cubic CdCu4Hf in F-43m, cubic | r2SCAN with the coupling to phonons | linear specific heat coefficient at the r2SCAN level 1.87 mJ/(mol K²)